Calculated properties

Compound  Space group  Theory  Effective mass enhancement from dynamical mean-field theory  DMFT Sommerfeld coefficient C_el/T per formula unit [mJ/(mol K²)]  DMFT instantaneous local magnetic moment [μB]  DMFT local moment m_loc on long timescales [μB]  E_g (DMFT, paramagnetic) [eV]
N6ScTi5  C2/m, No. 12  PBEsol+DMFT at 600 K, paramagnetic  1.19  12.4  1.425  0.09  0.0